Computed values

* rutile VO2 (P42/mnm): DFT-PBEsol unit cell volume 57.66 Å³, number of atoms in the cell 6
* Ni2Pt2Fe3Mn (Pmmm, orthorhombic): PET-OMat-S (machine-learned potential) conventional cell volume 102.5 Å³, number of atoms in the cell 8
* Ga3InP2As2 (Amm2, orthorhombic): DFT-HSE06 unit cell volume 367.3 Å³, number of formula units Z 2
* V5Te4 (I4/m, tetragonal): PET-OMat-S (machine-learned potential) volume of the unit cell 373.7 Å³, number of atoms in the cell 18
* ZrCa3CAs2 (P-6m2, hexagonal): DFT-PBEsol unit cell volume 166.0 Å³, number of formula units Z 1, volume per atom 23.71 Å³
* Sn2LiAs2 (R-3m, rhombohedral): rev-vdW-DF2 volume of the conventional unit cell (hexagonal axes, 15 atoms) 367.2 Å³
* GaAlSe5 (I-4, tetragonal): r²SCAN+D3(BJ)-ATM cell volume V (Z = 2) 342.6 Å³, volume per atom 24.47 Å³
* Se2S (P2/c, monoclinic): DFT-r2SCAN volume of the unit cell 179.0 Å³, number of atoms in the cell 6
* PbLaFeSnO6 (Pc): PET-OMat-S (machine-learned potential) (remark: not the ground state) cell volume V 266.6 Å³, number of atoms in the cell 20
* SnSe2 (P42/mnm, tetragonal): DFT-PBEsol conventional cell volume (6 atoms) 164.7 Å³
* zincblende InAs: GFN1-xTB (tight binding) cell volume V 225.3 Å³, number of atoms in the cell 8
* Pb2SSe (Pmm2, orthorhombic): DFT-PBE unit cell volume 114.8 Å³, number of atoms in the cell 4
* UTa5Si3 (Fmmm): DFT-PBE unit cell volume (Z = 8) 1228 Å³
* Ac2YTl3Se6 (C2/m, monoclinic): r²SCAN+rVV10 volume of the conventional unit cell (Z = 2) 769.0 Å³, volume per atom 32.04 Å³
* Zr6Ag7F31 (R-3, rhombohedral): DFT-r2SCAN unit cell volume (hexagonal axes, Z = 3) 1646 Å³, volume per atom 12.47 Å³
* Ag3SO4F (P-43m): rSCAN unit cell volume (9 atoms) 123.1 Å³
* Be5MgP4 (P2/m, monoclinic): DFT-r2SCAN unit-cell volume (20 atoms) 275.4 Å³
* Cu2GaYO4 (Imm2, orthorhombic): SevenNet-l3i5 (machine-learned potential) volume of the conventional unit cell (32 atoms) 430.8 Å³
* CuPd4Mn (P-1, triclinic): MACE-MPA-0 (machine-learned potential) cell volume V (Z = 1) 89.07 Å³, volume per atom 14.84 Å³
* BiSbSe2Te (R3m, rhombohedral): PET-OMAD-S+D3(BJ) (machine-learned potential) conventional cell volume (hexagonal axes, Z = 3) 408.2 Å³, volume per atom 27.21 Å³
* AgPtIr2Mo4 (Pmm2, orthorhombic): DFT-r2SCAN unit cell volume (Z = 1) 121.1 Å³, volume per atom 15.14 Å³
* RuIr5Ta2Si4 (I4/mmm, tetragonal): DFT-PBEsol cell volume V (Z = 2) 328.1 Å³
* ZnSiO3 (Cmme): DFT-HSE06 unit cell volume (Z = 8) 560.8 Å³, volume per atom 14.02 Å³
* BaSb (P63/mmc, hexagonal): vdW-DF-C09 unit cell volume (4 atoms) 165.1 Å³
* GaGdO3 (R-3c, rhombohedral): DFT-r2SCAN unit cell volume (hexagonal axes) 334.5 Å³, number of formula units Z 6, volume per atom 11.15 Å³
* MnCo15 (Pm-3m): vdW-DF2 unit cell volume 190.9 Å³, number of atoms in the cell 16
* Co2CsS2 (I4/mmm, tetragonal): DFT-r2SCAN volume of the unit cell (Z = 2) 208.4 Å³
* CrRbP2O5S2 (C2, monoclinic): DFT-r2SCAN unit cell volume 420.9 Å³, number of atoms in the cell 22, volume per atom 19.13 Å³
* Nb2BAs (P63/mmc, hexagonal): DFT-PBEsol volume of the conventional unit cell (Z = 2) 116.4 Å³
* Zr2ZnN (R-3m): DFT-r2SCAN volume of the unit cell (hexagonal axes) 192.9 Å³, number of atoms in the cell 12
* GaIn3P4 (P-43m, cubic): DFT-r2SCAN unit cell volume 194.2 Å³, number of formula units Z 1
* Zn16AgSi15O48 (P1, triclinic): DFT-r2SCAN unit cell volume (80 atoms) 886.4 Å³